Computed values

CuMg2IrO6 [P2_1/c, #14]; r²SCAN; cell volume V 206.4 Å³; number of formula units Z 2; volume per atom 10.32 Å³
CaSnTe2 [R-3m, #166]; r²SCAN+rVV10; cell volume (hexagonal axes) 388.6 Å³; number of formula units Z 3; volume per atom 32.38 Å³
LaCo2B2C [I4/mmm, #139]; r²SCAN; unit cell volume 140.9 Å³; number of atoms in the cell 12
Hf2Si3 [Pmmn, #59]; r²SCAN; volume of the unit cell 164.9 Å³; number of atoms in the cell 10
CoPtAgAl3 [P4mm, #99]; GGA-PBEsol; unit-cell volume 83.08 Å³; number of formula units Z 1
rock-salt ScSe [Fm-3m]; GGA-PBE; volume of the conventional unit cell 164.6 Å³; number of atoms in the cell 8
KGa6 [Pm-3m, #221]; r²SCAN; conventional cell volume (7 atoms) 215.1 Å³
CoPd [Pmmn]; MEAM (force field) (remark: doubtful: it relaxed to a cell whose proportions differ from the given one's by over 8%); cell volume V 52.18 Å³; number of formula units Z 2; volume per atom 13.04 Å³
LaBiAl2O6 [P-3m1]; GGA-PBEsol; volume of the unit cell 131.0 Å³; number of atoms in the cell 10
Nb2Ni3Co [R-3m, #166]; r²SCAN; unit-cell volume (hexagonal axes) 227.3 Å³; number of formula units Z 3; volume per atom 12.63 Å³
V2OS3 [C2/m]; r²SCAN+rVV10; volume of the unit cell (Z = 12) 1157 Å³; volume per atom 16.07 Å³
La2MnO2Se2 [Cmc2_1, #36]; r²SCAN; cell volume (Z = 8) 1164 Å³
Ca2GaAl2 [C2/m, #12]; r²SCAN; unit-cell volume (20 atoms) 482.4 Å³
Hg2Zn3SSe4 [R3m, #160]; r²SCAN; unit cell volume (hexagonal axes) 740.4 Å³; number of formula units Z 3
CrZrSnO6 [P4_2nm, #102]; r²SCAN+U; volume of the unit cell 206.5 Å³; number of formula units Z 2
LiMoOsAl [F-43m, #216]; WC; unit cell volume (16 atoms) 220.6 Å³
In4Ga4P5As3 [Cm, #8]; GGA-PBE; cell volume V 788.3 Å³; number of formula units Z 2
In2AlGaS6 [R3, #146]; r²SCAN; volume of the unit cell (hexagonal axes) 596.2 Å³; number of formula units Z 3
4Hc-tantalum diselenide; rev-vdW-DF2; volume of the conventional unit cell (Z = 4) 262.4 Å³; volume per atom 21.87 Å³
Cs3LaPu2S6 [C2/m, #12]; r²SCAN+rVV10; unit-cell volume (Z = 2) 741.4 Å³
RbAuSe2 [P4/mbm, #127]; DFT-LDA; cell volume V (Z = 2) 219.2 Å³; volume per atom 27.40 Å³
Co5CuAl4 [P4/mmm, #123]; PET-OMat-S (machine-learned potential); conventional cell volume (10 atoms) 115.2 Å³; volume per atom 11.52 Å³
ordered In0.75Al0.25Sb0.5As0.5 [P3m1, #156]; MS0; unit-cell volume (8 atoms) 242.6 Å³
Zr2AgCu [P4mm, #99]; GGA-PBEsol; volume of the unit cell 72.54 Å³; number of atoms in the cell 4
Ba2CaPb3O9 [P-3m1, #164]; r²SCAN; unit cell volume 231.8 Å³; number of atoms in the cell 15
Sc8CoCu2 [C2/m, #12]; r²SCAN; cell volume (22 atoms) 439.8 Å³
NiAgCu2 [I-4m2, #119]; EAM (force field); conventional cell volume 106.5 Å³; number of formula units Z 2
IrCuAl6 [P4/mmm, #123]; PET-MAD-S 1.6 (machine-learned potential); cell volume V 113.7 Å³; number of atoms in the cell 8
V4ZnAl [P4/mmm, #123]; r²SCAN; conventional cell volume 83.88 Å³; number of formula units Z 1; volume per atom 13.98 Å³
Hf3Sn2B3 [P-6m2, #187]; r²SCAN; cell volume V 245.0 Å³; number of formula units Z 2
Ti6In2O [Fm-3m, #225]; GGA-PBEsol; cell volume V (Z = 4) 563.0 Å³
RuSn2 [I4/mcm, #140]; PET-OMat-S (machine-learned potential); unit-cell volume (Z = 4) 241.0 Å³; volume per atom 20.09 Å³